At the PET-MAD-S 1.6 (machine-learned potential) level, Sr2ZrCAs4 (C2/m) shows a conventional cell volume of 347.7 Å³ and a number of atoms in the cell of 16.

According to DFT-r2SCAN, NbVC (P4/nmm) has a conventional cell volume (Z = 2) of 73.22 Å³ and a volume per atom of 12.20 Å³.

According to HISS, TaRu3Ga2 (P4/mmm) has a conventional cell volume (Z = 1) of 84.26 Å³.

At the DFT-r2SCAN level, TiW3Si2 (Pmn21) shows a conventional cell volume (12 atoms) of 178.6 Å³.